DFT results

Formula, Symmetry, Theory, Remark, Energy relative to the composition-weighted average of Fe₃Co₂ and Fe₃Ni₂ in their Fmmm forms [meV per atom]
Fe₆CoNi₃, No. 38, DFT-LDA, doubtful: it includes the strain energy of another functional's geometry, 3.618